Within r2SCAN+rVV10, Y6BiSb2Se3 [C2/m] is found to have a Sb quadrupolar coupling constant CQ (absolute value) of 31.1 MHz and a highest Sb NQR frequency of 9.34 MHz. MoO3 [Pna21] was studied in r2SCAN meta-GGA (remark: signs depend on the cell's orientation), where its Pockels coefficient r33 equals 32.2 pm/V, its Pockels coefficient r13 equals 2.36 pm/V, its Pockels coefficient r23 equals -2.29 pm/V, its Pockels coefficient r42 equals -0.25 pm/V and its Pockels coefficient r51 equals -0.17 pm/V.